DFT results

1. calcite-type cobalt(II) carbonate: MS2 theoretical min. direct gap 2.18 eV
2. monoclinic CuIn2F8 (space group C2/m, no. 12): r2SCAN ∂Eg/∂p -15.2 meV/GPa, theoretical band gap volume deformation potential 0.91 eV, theoretical derivative of the smallest direct gap with respect to ln V 0.99 eV, volume dependence of the magnetic moment, ∂ln m/∂ln V -0.01, bulk modulus 59.5 GPa